First-principles data

- Hf2Re3Ir [No. 194]: r²SCAN cell volume (Z = 2) 202.9 Å³, volume per atom 16.91 Å³
- Rh2ZnPtBi8 [No. 139]: r²SCAN cell volume 626.5 Å³, number of formula units Z 2, volume per atom 26.10 Å³
- PdBi2 [No. 225]: r²SCAN+rVV10 cell volume (Z = 4) 310.3 Å³
- InB3As2Sb2 [R3m]: r²SCAN cell volume (hexagonal axes) 463.7 Å³, number of formula units Z 3
- ZrTiSiGe [No. 6]: PBE cell volume 137.5 Å³, number of atoms in the cell 8, volume per atom 17.19 Å³
- Sc2TiAl [No. 225]: r²SCAN cell volume (16 atoms) 328.6 Å³, volume per atom 20.54 Å³
- KCl2F [No. 123]: r²SCAN cell volume 97.14 Å³, number of formula units Z 1
- CuAu-I ordered In0.5Ga0.5As: PBE cell volume (4 atoms) 106.5 Å³
- Ti2Rh2BiSb [No. 6]: r²SCAN cell volume (Z = 4) 469.2 Å³, volume per atom 19.55 Å³
- Zr5Pb3 [No. 193]: rVV10 cell volume (16 atoms) 388.6 Å³
- AlNbO4 [No. 216]: B1WC cell volume (Z = 4) 559.2 Å³
- GaAl4As4Sb [No. 160]: GFN1-xTB (tight binding) cell volume (hexagonal axes) 686.6 Å³, number of formula units Z 3
- Rb4Hf2B7N7F12 [No. 143]: r²SCAN cell volume 491.5 Å³, number of formula units Z 1
- ZrTi2S6 [No. 12]: r²SCAN+rVV10 cell volume 1844 Å³, number of atoms in the cell 90, volume per atom 20.49 Å³
- NaNO3 [No. 160]: PBE cell volume (hexagonal axes, 15 atoms) 193.6 Å³, volume per atom 12.91 Å³
- CsMgBiBr6 [No. 163]: PBEsol cell volume 709.7 Å³, number of atoms in the cell 18
- Rb2AgMnF6 [No. 225]: MACE-MPA-0 (machine-learned potential) cell volume (Z = 4) 691.3 Å³, volume per atom 17.28 Å³
- HfZrVN3 [No. 156]: PBE+D3(BJ)-ATM+SOC (remark: doubtful) cell volume 128.4 Å³, number of formula units Z 2
- Sc2FeZnB [No. 12]: SevenNet-l3i5 (machine-learned potential) cell volume 162.0 Å³, number of formula units Z 2, volume per atom 16.20 Å³
- YMnPaO6 [No. 149]: r²SCAN+U cell volume 115.1 Å³, number of atoms in the cell 9
- Mn5GeSi2 [No. 63]: r²SCAN cell volume 417.6 Å³, number of formula units Z 4
- Ni2VSe4 [C2/m]: r²SCAN cell volume (Z = 2) 251.4 Å³
- Mg4CoPt3Sb4 [No. 215]: HISS cell volume 237.2 Å³, number of atoms in the cell 12, volume per atom 19.76 Å³
- Sb2S2Se [No. 166]: r²SCAN+rVV10+SOC cell volume (hexagonal axes) 379.1 Å³, number of formula units Z 3
- CuAgCdSiSe2Te2 [No. 1]: HSE06 cell volume (Z = 1) 215.6 Å³, volume per atom 26.95 Å³
- Ta7VCr2Mn2 [I4mm]: r²SCAN cell volume 367.1 Å³, number of atoms in the cell 24
- La2EuS4 [I-42d]: r²SCAN cell volume 671.4 Å³, number of atoms in the cell 28
- ordered Ga0.25Al0.75N [No. 8]: PBE cell volume 174.6 Å³, number of atoms in the cell 16
- SrLaAg10 [Pmmm]: r²SCAN cell volume 257.0 Å³, number of formula units Z 1
- Ta2Nb3C5 [No. 71]: r²SCAN cell volume 224.1 Å³, number of formula units Z 2
- AgTlSe2 [C2/m]: r²SCAN cell volume (8 atoms) 187.0 Å³, volume per atom 23.37 Å³
- Ag4CuIn [No. 156]: PBEsol cell volume 100.8 Å³, number of atoms in the cell 6, volume per atom 16.80 Å³